1. Sm2Ti2O5S2 (space group I4/mmm), Ti on Sm's site, in the growth that favours it most: r2SCAN with HSE06 band edges (remark: further charges may be stable) formation energy (EF = Eg/2) 0.76 eV
2. LuCuO3 (space group P-1): r2SCAN+U calculated smallest direct band-gap energy Eg,dir 0.57 eV
3. Nb2IrTe6 (space group C2/m): r2SCAN+rVV10 Ir–Te nearest-neighbor distance 2.64 Å, Nb–Te nearest-neighbor distance 2.75 Å
4. Ge5Se7 (space group C2/m, #12), ε = +3% along [100], all other strain components zero: PBEsol energy difference ΔE with respect to the unstrained lattice 3.099 meV/atom, uniaxial stress (+ tensile, − compressive) 1.687 GPa
5. BaAg2AlS4 (space group I222): r2SCAN bulk modulus B0 53 GPa
6. SnGe2STe2 (space group Pm, #6), As substituting for S (next to 4 Ge and 2 Sn), 1-in-4 replacement: PBEsol calculated E_LUMO − E_HOMO 0.000 eV
7. NdPdCd2 (space group Cmcm, #63): r2SCAN average Nd Bader charge 1.48 e, average Pd Bader charge -1.01 e, average Cd Bader charge -0.24 e
8. Ag3Sn (space group Imm2, #44): r2SCAN ρλ product along the least favorable axis 13.0 ×10⁻¹⁶ Ω m²